Calculated properties

crystal	space group	functional	remark	result
InSnBi	P3m1	mBEEF	-	unit cell volume (Z = 1) 84.02 Å³; volume per atom 28.01 Å³
BiCuCs2F6	#225	DFT (LDA)	-	unit cell volume 680.6 Å³; number of formula units Z 4; volume per atom 17.02 Å³
Al2Ga4As3Sb3	#156	MACE-MPA-0 (machine-learned potential)	-	unit cell volume (Z = 1) 319.9 Å³
Pt3Na2Se4	#69	vdW-DF3-opt2	doubtful: it relaxed to a cell whose proportions differ from the given one's by over 8%	unit cell volume (Z = 4) 806.9 Å³
Ga5Pd4La2	#69	DFT-r2SCAN	-	unit cell volume 847.0 Å³; number of atoms in the cell 44
PdFe2B2	#127	rMS-RPBEl	-	unit cell volume (10 atoms) 96.17 Å³; volume per atom 9.617 Å³
PdAl	Pnma	MACE-MPA-0 (machine-learned potential)	-	unit cell volume 117.1 Å³; number of atoms in the cell 8
AuPS2	#6	HSE06+D3	-	unit cell volume (4 atoms) 91.92 Å³; volume per atom 22.98 Å³
Al3Sc5	#123	DFT-r2SCAN	-	unit cell volume (8 atoms) 166.0 Å³; volume per atom 20.75 Å³
wüstite (FeO)	-	PET-OMat-S (machine-learned potential)	-	unit cell volume 84.74 Å³; number of atoms in the cell 8
Ni4PdMo	#216	HSE12	-	unit cell volume (Z = 4) 279.1 Å³
CrSi3	#180	DFT-r2SCAN	-	unit cell volume 311.3 Å³; number of formula units Z 6; volume per atom 12.97 Å³